Simulation summary

- Hf3Ti2Ir3Cu in P63/mcm: r2SCAN unit-cell volume 305.5 Å³, number of atoms in the cell 18
- Mg2TiGeO6 in R3, No. 146: SevenNet-0 (machine-learned potential) unit-cell volume (hexagonal axes, Z = 3) 310.1 Å³